lanthanum silver oxysulfide (P4/nmm); r2SCAN; per-axis rms displacement of Ag atoms from equilibrium at 298 K: 0.164 Å; per-axis rms displacement of La atoms from equilibrium at 298 K: 0.077 Å; per-axis rms displacement of O atoms from equilibrium at 298 K: 0.085 Å; per-axis rms displacement of S atoms from equilibrium at 298 K: 0.100 Å
SmTl (Pm-3m); r2SCAN; per-axis rms displacement of Sm atoms from equilibrium at 298 K: 0.119 Å; per-axis rms displacement of Tl atoms from equilibrium at 298 K: 0.132 Å
SnK2O2 (P212121); r2SCAN; per-axis rms displacement of K atoms from equilibrium at 298 K: 0.144 Å; per-axis rms displacement of Sn atoms from equilibrium at 298 K: 0.109 Å; per-axis rms displacement of O atoms from equilibrium at 298 K: 0.127 Å
MoBaO3 (C2221); r2SCAN+U; per-axis rms displacement of Ba atoms from equilibrium at 298 K: 0.128 Å; per-axis rms displacement of Mo atoms from equilibrium at 298 K: 0.067 Å; per-axis rms displacement of O atoms from equilibrium at 298 K: 0.096 Å
Zn2K2RbF7 (I4/mmm); r2SCAN; per-axis rms displacement of Rb atoms from equilibrium at 298 K: 0.102 Å; per-axis rms displacement of K atoms from equilibrium at 298 K: 0.123 Å; per-axis rms displacement of Zn atoms from equilibrium at 298 K: 0.083 Å; per-axis rms displacement of F atoms from equilibrium at 298 K: 0.119 Å
KErO2 (R-3m); r2SCAN; per-axis rms displacement of K atoms from equilibrium at 298 K: 0.104 Å; per-axis rms displacement of Er atoms from equilibrium at 298 K: 0.064 Å; per-axis rms displacement of O atoms from equilibrium at 298 K: 0.077 Å
SrSc2O4 (Cmcm); r2SCAN; per-axis rms displacement of Sr atoms from equilibrium at 298 K: 0.072 Å; per-axis rms displacement of Sc atoms from equilibrium at 298 K: 0.065 Å; per-axis rms displacement of O atoms from equilibrium at 298 K: 0.073 Å
Y3ONS2 (C2/m); r2SCAN; per-axis rms displacement of Y atoms from equilibrium at 298 K: 0.070 Å; per-axis rms displacement of O atoms from equilibrium at 298 K: 0.076 Å; per-axis rms displacement of N atoms from equilibrium at 298 K: 0.077 Å; per-axis rms displacement of S atoms from equilibrium at 298 K: 0.085 Å
C3H6LiO7P (P-1); r2SCAN+rVV10; per-axis rms displacement of Li atoms from equilibrium at 298 K: 0.143 Å; per-axis rms displacement of H atoms from equilibrium at 298 K: 0.198 Å; per-axis rms displacement of C atoms from equilibrium at 298 K: 0.143 Å; per-axis rms displacement of P atoms from equilibrium at 298 K: 0.115 Å; per-axis rms displacement of O atoms from equilibrium at 298 K: 0.153 Å
BeMgSe2 (I-42d); r2SCAN; per-axis rms displacement of Mg atoms from equilibrium at 298 K: 0.108 Å; per-axis rms displacement of Be atoms from equilibrium at 298 K: 0.103 Å; per-axis rms displacement of Se atoms from equilibrium at 298 K: 0.092 Å
K2CaC2O6 (R-3m); r2SCAN; per-axis rms displacement of K atoms from equilibrium at 298 K: 0.128 Å; per-axis rms displacement of Ca atoms from equilibrium at 298 K: 0.093 Å; per-axis rms displacement of C atoms from equilibrium at 298 K: 0.097 Å; per-axis rms displacement of O atoms from equilibrium at 298 K: 0.127 Å
distrontium cuprate (Immm); r2SCAN; per-axis rms displacement of Sr atoms from equilibrium at 298 K: 0.073 Å; per-axis rms displacement of Cu atoms from equilibrium at 298 K: 0.069 Å; per-axis rms displacement of O atoms from equilibrium at 298 K: 0.083 Å
AgLaSe2 (P21/c); r2SCAN+rVV10; per-axis rms displacement of Ag atoms from equilibrium at 298 K: 0.134 Å; per-axis rms displacement of La atoms from equilibrium at 298 K: 0.097 Å; per-axis rms displacement of Se atoms from equilibrium at 298 K: 0.101 Å
Os2ThSi2 (I4/mmm); r2SCAN; per-axis rms displacement of Th atoms from equilibrium at 298 K: 0.070 Å; per-axis rms displacement of Os atoms from equilibrium at 298 K: 0.055 Å; per-axis rms displacement of Si atoms from equilibrium at 298 K: 0.063 Å
NiMgGeO4 (Imma); r2SCAN+U; per-axis rms displacement of Mg atoms from equilibrium at 298 K: 0.066 Å; per-axis rms displacement of Ni atoms from equilibrium at 298 K: 0.061 Å; per-axis rms displacement of Ge atoms from equilibrium at 298 K: 0.054 Å; per-axis rms displacement of O atoms from equilibrium at 298 K: 0.067 Å
Ir2In2O7 (Fd-3m); r2SCAN; per-axis rms displacement of In atoms from equilibrium at 298 K: 0.077 Å; per-axis rms displacement of Ir atoms from equilibrium at 298 K: 0.051 Å; per-axis rms displacement of O atoms from equilibrium at 298 K: 0.089 Å
aragonite-type barium carbonate; r2SCAN; per-axis rms displacement of Ba atoms from equilibrium at 298 K: 0.096 Å; per-axis rms displacement of C atoms from equilibrium at 298 K: 0.097 Å; per-axis rms displacement of O atoms from equilibrium at 298 K: 0.120 Å
Hf3Sr2S8 (C2/m); r2SCAN+rVV10; per-axis rms displacement of Sr atoms from equilibrium at 298 K: 0.108 Å; per-axis rms displacement of Hf atoms from equilibrium at 298 K: 0.097 Å; per-axis rms displacement of S atoms from equilibrium at 298 K: 0.105 Å
zinc-blende beryllium polonide; r2SCAN; per-axis rms displacement of Be atoms from equilibrium at 298 K: 0.108 Å; per-axis rms displacement of Po atoms from equilibrium at 298 K: 0.089 Å
TmBi2O4I (P4/mmm); r2SCAN; per-axis rms displacement of Tm atoms from equilibrium at 298 K: 0.078 Å; per-axis rms displacement of Bi atoms from equilibrium at 298 K: 0.075 Å; per-axis rms displacement of O atoms from equilibrium at 298 K: 0.085 Å; per-axis rms displacement of I atoms from equilibrium at 298 K: 0.114 Å
CoMgF4 (I41md); r2SCAN+U; per-axis rms displacement of Mg atoms from equilibrium at 298 K: 0.080 Å; per-axis rms displacement of Co atoms from equilibrium at 298 K: 0.078 Å; per-axis rms displacement of F atoms from equilibrium at 298 K: 0.099 Å
FeTaTe3 (P21/m); r2SCAN+rVV10; per-axis rms displacement of Fe atoms from equilibrium at 298 K: 0.103 Å; per-axis rms displacement of Ta atoms from equilibrium at 298 K: 0.091 Å; per-axis rms displacement of Te atoms from equilibrium at 298 K: 0.099 Å
BiNi2FeO6 (R3); r2SCAN+U; per-axis rms displacement of Bi atoms from equilibrium at 298 K: 0.057 Å; per-axis rms displacement of Ni atoms from equilibrium at 298 K: 0.065 Å; per-axis rms displacement of Fe atoms from equilibrium at 298 K: 0.066 Å; per-axis rms displacement of O atoms from equilibrium at 298 K: 0.073 Å
VNaO2 (C2/m); r2SCAN+U; per-axis rms displacement of Na atoms from equilibrium at 298 K: 0.087 Å; per-axis rms displacement of V atoms from equilibrium at 298 K: 0.060 Å; per-axis rms displacement of O atoms from equilibrium at 298 K: 0.070 Å
FePS (P21/c); r2SCAN; per-axis rms displacement of Fe atoms from equilibrium at 298 K: 0.048 Å; per-axis rms displacement of P atoms from equilibrium at 298 K: 0.057 Å; per-axis rms displacement of S atoms from equilibrium at 298 K: 0.054 Å
CuBe2GaS4 (I-42m); r2SCAN; per-axis rms displacement of Cu atoms from equilibrium at 298 K: 0.101 Å; per-axis rms displacement of Be atoms from equilibrium at 298 K: 0.092 Å; per-axis rms displacement of Ga atoms from equilibrium at 298 K: 0.080 Å; per-axis rms displacement of S atoms from equilibrium at 298 K: 0.077 Å
CuLaSe2 (P21/c); r2SCAN; per-axis rms displacement of La atoms from equilibrium at 298 K: 0.091 Å; per-axis rms displacement of Cu atoms from equilibrium at 298 K: 0.132 Å; per-axis rms displacement of Se atoms from equilibrium at 298 K: 0.092 Å
Zn2SnGeP4 (I-4); r2SCAN; per-axis rms displacement of Zn atoms from equilibrium at 298 K: 0.097 Å; per-axis rms displacement of Sn atoms from equilibrium at 298 K: 0.084 Å; per-axis rms displacement of Ge atoms from equilibrium at 298 K: 0.081 Å; per-axis rms displacement of P atoms from equilibrium at 298 K: 0.083 Å
CaHf4(PO4)6 (R-3); r2SCAN; per-axis rms displacement of Ca atoms from equilibrium at 298 K: 0.120 Å; per-axis rms displacement of Hf atoms from equilibrium at 298 K: 0.066 Å; per-axis rms displacement of P atoms from equilibrium at 298 K: 0.073 Å; per-axis rms displacement of O atoms from equilibrium at 298 K: 0.116 Å
B-type gadolinium pyrosilicate; r2SCAN; per-axis rms displacement of Gd atoms from equilibrium at 298 K: 0.075 Å; per-axis rms displacement of Si atoms from equilibrium at 298 K: 0.066 Å; per-axis rms displacement of O atoms from equilibrium at 298 K: 0.088 Å
Rh3Fe2CuS8 (R3m); r2SCAN; per-axis rms displacement of Cu atoms from equilibrium at 298 K: 0.093 Å; per-axis rms displacement of Fe atoms from equilibrium at 298 K: 0.088 Å; per-axis rms displacement of Rh atoms from equilibrium at 298 K: 0.067 Å; per-axis rms displacement of S atoms from equilibrium at 298 K: 0.077 Å
Cr2Ta (Fd-3m); r2SCAN; per-axis rms displacement of Ta atoms from equilibrium at 298 K: 0.059 Å; per-axis rms displacement of Cr atoms from equilibrium at 298 K: 0.060 Å